First-principles data

Th2SiGe (Pmc21) was studied in DFT-PBEsol, where its cell volume V equals 193.5 Å³, its number of formula units Z equals 2 and its volume per atom equals 24.19 Å³.